First-principles data

1. amorphous Ta43Al23Zr18Hf16 oxide: r2SCAN+rVV10 (remark: a learned potential made the glass) volumetric mass density 6.81 g/cc
2. a-CoP (atomic ratio Co:P = 78:22): r²SCAN (remark: a learned potential made the glass) mass per unit volume 8.051 g/cc, average number of nearest neighbors per atom 11.925, average bond distance 2.481 Å, E_form -0.125 eV/atom